Calculated properties

- tetragonal Al2YLaO6 (P4/mmm), 2:2 superlattice: DSH median energy of the optical transitions 11.66 eV
- Kr (Fm-3m): rVV10 median energy of the optical transitions 11.99 eV
- orthorhombic Cd2Zn2S2SeTe (Fmm2): DFT-PBEsol median energy of the optical transitions 4.911 eV, energy relative to the C2 order 9.628 meV/atom
- TlAgSe (P4/nmm): WC median energy of the optical transitions 2.280 eV